Calculated properties

## orthorhombic Cr1 Rh1 (Cmmm)
r2SCAN meta-GGA results
volume of the unit cell: 101.0 Å³
number of atoms in the cell: 8

## Be2Cl3I (Cm)
rVV10 results
volume of the conventional unit cell: 308.0 Å³
number of atoms in the cell: 12

## orthorhombic Al2 Ga1 Sb5 Sc2 (Imm2)
DFT-LDA results
unit cell volume (20 atoms): 603.9 Å³
volume per atom: 30.19 Å³

## trigonal Co1 O2 Zn1 (P3m1)
PET-OMat-S (machine-learned potential) results
remark: not the ground state
unit cell volume: 49.44 Å³
number of formula units Z: 1
volume per atom: 12.36 Å³

## CoRuAl2 (P4/mmm)
DFT (PBEsol) results
unit cell volume: 49.17 Å³
number of formula units Z: 1

## tetragonal Al1 Nb1 (P4/mmm)
BEEF-vdW results
conventional cell volume: 33.72 Å³
number of formula units Z: 1

## LiNiO2 (P4/mmm)
DFT (PBEsol) results
volume of the unit cell (Z = 1): 30.79 Å³

## trigonal Ge2 Sb1 Sc1 Te5 (P3m1)
rev-vdW-DF2 results
unit-cell volume: 262.5 Å³
number of atoms in the cell: 9

## MgPbSn2Te4 (P2/m)
HSE06 hybrid DFT results
volume of the conventional unit cell: 251.3 Å³
number of atoms in the cell: 8

## HfZrN2 (P4/nmm)
SevenNet-0 (machine-learned potential) results
cell volume V: 96.01 Å³
number of atoms in the cell: 8
volume per atom: 12.00 Å³

## CaCr2As2O10 (Fddd)
PBE+U results
cell volume: 1469 Å³
number of atoms in the cell: 120

## rhombohedral Au1 Cd1 Ni1 Sr1 (R3m)
HSE12 results
unit cell volume (hexagonal axes): 284.9 Å³
number of atoms in the cell: 12

## orthorhombic Cl5 Ge1 K2 Li1 (Cmc2₁)
r2SCAN+rVV10 results
volume of the conventional unit cell: 939.6 Å³
number of formula units Z: 4

## rhombohedral Au3 Co3 Fe1 (R3m)
DFT (PBEsol) results
cell volume (hexagonal axes, Z = 3): 289.0 Å³

## hexagonal B1 C1 Li1 (P6̄m2)
mBEEF results
cell volume V: 22.65 Å³
number of formula units Z: 1

## tetragonal Cs2 Rb1 (P4₂/mnm)
r2SCAN meta-GGA results
volume of the conventional unit cell: 3424 Å³
number of atoms in the cell: 30
volume per atom: 114.1 Å³

## orthorhombic C2 Lu1 Re2 (Cmcm)
r2SCAN meta-GGA results
conventional cell volume: 255.6 Å³
number of formula units Z: 4

## monoclinic Ge1 Li5 N3 (C2/m)
r2SCAN+rVV10 results
cell volume (Z = 4): 326.2 Å³
volume per atom: 9.060 Å³

## L12 Cu₃Al
r2SCAN meta-GGA results
unit cell volume (Z = 1): 48.28 Å³

## cubic Bi1 Hg1 K1 Sr1 (F4̄3m)
r2SCAN+rVV10 results
cell volume: 535.4 Å³
number of formula units Z: 4
volume per atom: 33.46 Å³

## wurtzite MgSe (P63mc)
r2SCAN-L results
unit cell volume (Z = 2): 103.7 Å³
volume per atom: 25.92 Å³

## SrMn2As2 (P-3m1)
MS0 results
remark: not the ground state; doubtful: it relaxed to a cell whose proportions differ from the given one's by over 8%
volume of the unit cell (5 atoms): 120.9 Å³

## cubic Au3 Gd3 Sb4 (I4̄3d)
r2SCAN+rVV10 results
unit cell volume (Z = 4): 972.0 Å³

## Cr3VCN (Imm2)
MACE-MPA-0 (machine-learned potential) results
unit cell volume (Z = 2): 120.8 Å³

## orthorhombic Cs2 I4 Mg1 (Ama2)
r2SCAN+rVV10 results
volume of the unit cell (Z = 4): 1363 Å³

## trigonal Ga3 Hg3 S3 Se1 Te2 (P31m)
DFT-LDA results
volume of the unit cell: 289.6 Å³
number of formula units Z: 1
volume per atom: 24.13 Å³

## cubic Hg1 Na2 Sn1 (F4̄3m)
PET-OMAD-S (machine-learned potential) results
volume of the unit cell (Z = 4): 373.8 Å³

## tetragonal Lu3 Os2 Y1 (P4/mmm)
r2SCAN meta-GGA results
volume of the conventional unit cell (Z = 1): 136.9 Å³

## trigonal S2 Si1 (P3₂21)
DFT-LDA results
volume of the unit cell: 182.2 Å³
number of formula units Z: 3

## trigonal Hf1 S1 Se1 (P3m1)
DFT-LDA results
unit-cell volume (Z = 1): 66.03 Å³

## tetragonal Bi1 La1 Mn1 O1 (P4/nmm)
HSE06 hybrid DFT results
cell volume (Z = 2): 182.4 Å³

## orthorhombic S3 Sn1 Zr1 (Pnma)
PBE0 results
unit cell volume: 505.6 Å³
number of atoms in the cell: 20